DFT results

When CePdCd [P-62m] is calculated with PBEsol, the conventional cell volume is 195.7 Å³ and the number of atoms in the cell is 9.

When Li4Ni3Ti5O16 [Cm] is calculated with r²SCAN+U, the conventional cell volume (56 atoms) is 556.6 Å³.

When Zr2FeAl3 [P63/mmc] is calculated with r2SCAN, the conventional cell volume (Z = 2) is 203.8 Å³.

When InScAlN3 [P3m1] is calculated with PBE, the conventional cell volume is 165.7 Å³ and the number of atoms in the cell is 12.

When KZrSnF7 [Pmna] is calculated with PBE0, the conventional cell volume is 633.6 Å³ and the number of atoms in the cell is 40.

We ran HSE06 on Pt2MgGa [P4/mmm] and found that its conventional cell volume (4 atoms) is 60.58 Å³ and its volume per atom is 15.14 Å³.

When Hf3TiN2 [Amm2] is calculated with MACE-MPA-0 (machine-learned potential), the conventional cell volume is 177.3 Å³ and the number of formula units Z is 2.

We ran PBE on HoNi3Ga2 [P-62m] and found that its conventional cell volume (Z = 3) is 269.8 Å³.

We ran r2SCAN on LaZnPb [P63/mmc] and found that its conventional cell volume (12 atoms) is 326.0 Å³.

When In2Ga3P5 [R3m] is calculated with HSE06, the conventional cell volume (hexagonal axes, 30 atoms) is 674.4 Å³.

When La6AgAuO12 [C2/m] is calculated with HSE06, the conventional cell volume is 617.2 Å³, the number of atoms in the cell is 40 and the volume per atom is 15.43 Å³.

We ran HSE06 on Cs2RbAg3As2 [R-3m] and found that its conventional cell volume (hexagonal axes) is 805.9 Å³, its number of formula units Z is 3 and its volume per atom is 33.58 Å³.